Simulation summary

At the r²SCAN level, Mo7 Ta1 (space group Immm) shows a conventional cell volume (Z = 2) of 254.4 Å³.
According to r²SCAN, Te1 Ti5 (space group Cmmm) has a volume of the conventional unit cell of 212.2 Å³ and a number of atoms in the cell of 12.
According to GGA-PBE, rock-salt hafnium(IV) carbide has a volume of the unit cell of 99.85 Å³, a number of formula units Z of 4 and a volume per atom of 12.48 Å³.
At the GGA-PBEsol level, Al2 C1 S1 (space group P-4m2) shows a cell volume V of 60.66 Å³ and a number of atoms in the cell of 4.
According to HSE, Bi1 Pt1 Te1 (space group Pmn21) has a unit cell volume (Z = 2) of 156.0 Å³.
According to HSE, Cr1 Hf4 (space group I4/m) has a unit cell volume (Z = 2) of 205.6 Å³ and a volume per atom of 20.56 Å³.
According to r²SCAN, CoAg2CuIn2 (space group P3m1) has a cell volume of 101.2 Å³ and a number of formula units Z of 1.
According to SevenNet-l3i5 (machine-learned potential), Al3 Ni1 Pt1 (space group P3m1) has a volume of the unit cell of 75.15 Å³ and a number of atoms in the cell of 5.